First-principles data

SevenNet-0 (machine-learned potential) predicts that PbGe<sub>11</sub> in C222, orthorhombic has a cell volume per atom of 25.6 A^3/atom.